{"formula": "Ba4HfTi3O12(112) surface", "sg": "I4mm", "xc": "r2SCAN meta-GGA", "surface formation energy [J m-2]": 1.12}
{"formula": "Cr2GeSeO8", "sg": "Cmmm", "xc": "Boltzmann equation in r2SCAN+U", "off-diagonal share of the phonon thermal conductivity at room temperature in an r2SCAN+U BTE calculation [%]": 1.00, "r2SCAN+U BTE mode-averaged phonon linewidth normalized by frequency at room temperature [%]": 0.80}
{"formula": "K2RbPS4", "sg": "I-42m", "xc": "r2SCAN meta-GGA", "wavenumber of the lowest-lying optical phonon at the Brillouin zone centre (negative if imaginary) [cm^-1]": 37.87, "mean high-frequency relative permittivity": 3.054, "isotropically averaged refractive index n(λ → ∞)": 1.748, "ne − no": -0.009}
{"formula": "Ba2CuGa", "sg": "P21/m", "xc": "r2SCAN meta-GGA", "mean imaginary part of the interband dielectric function from 800 to 2500 nm": 24}
{"formula": "LaYPd4Al2", "sg": "P-6m2", "xc": "r2SCAN meta-GGA", "(ρλ)_max (worst transport axis) [×10⁻¹⁶ Ω m²]": 25.0}
{"formula": "CuRu2O6", "sg": "C2", "xc": "r2SCAN+U", "E_form [eV per atom]": -1.04}
{"formula": "Zr4TiZn", "sg": "P4/mmm", "xc": "r2SCAN meta-GGA", "shear modulus μ [GPa]": 36.0, "Young's modulus [GPa]": 96.0, "Poisson ratio (ν)": 0.33, "D_calc [g/cm3]": 6.32, "inverse volume compressibility [GPa]": 96.7, "elastic anisotropy (universal index)": 0.90}
{"formula": "BaFe2C2", "sg": "I4/mmm", "case": "-1.5% biaxial strain in the (001) plane", "xc": "DFT (PBEsol)", "mean atomic volume [Å^3/atom]": 13.2}
{"formula": "SrZnP2", "sg": "Pnma", "xc": "r2SCAN meta-GGA", "size of the Zn NMR quadrupolar coupling CQ [MHz]": 4.58, "highest Zn NQR frequency [MHz]": 1.37}
{"formula": "TaMoFe4", "sg": "P-3m1", "xc": "r2SCAN meta-GGA", "remark": "metallic, and in good metals electrons carry most of the heat", "ratio of bulk to shear moduli (K/G)": 1.89, "longitudinal wave velocity [km/s]": 5.68, "shear wave velocity [km/s]": 3.16, "vm [km/s]": 3.52, "Debye temperature [K]": 443, "lower limit of lattice thermal conductivity [W/mK]": 1.2}
{"formula": "V2WAl", "sg": "P4/mmm", "xc": "r2SCAN meta-GGA", "(ρλ)_max (worst transport axis) [×10⁻¹⁶ Ω m²]": 43.2}
{"formula": "Lu3BiO3", "sg": "C2/m", "xc": "HSE06 hybrid DFT", "theoretical electronic band gap [eV]": 0.49}
{"formula": "Ti3VNi2", "sg": "Pmma", "xc": "r2SCAN meta-GGA", "dNN(Ti–Ni) [Å]": 2.50, "dNN(Ti–V) [Å]": 2.63}
{"formula": "film of tetragonal Ga2AsP(100) [zincblende (110)] on tetragonal CuInS2(110)", "xc": "r2SCAN+rVV10", "work of separation [J m-2]": 1.66, "shortest interatomic distance across the interface [Å]": 2.24, "potential step due to the interface dipole [eV]": -0.0508}
{"formula": "K3NdAs2S8", "sg": "C2/c", "xc": "r2SCAN+rVV10", "elastic stiffness constant C46 [GPa]": 0.2}
{"formula": "H4PbNCl3", "sg": "R3", "xc": "DFT (PBEsol)", "theoretical electronic band gap [eV]": 2.60}